Computed values

[r²SCAN] Pd6CuAl in P4/mmm: product of resistivity and electron mean free path along the least favourable axis = 7.93 ×10⁻¹⁶ Ω m²